At the DFT (PBE) level, Y₂GaN₃ (No. 156) shows a unit cell volume (12 atoms) of 194.4 Å³ and a volume per atom of 16.20 Å³.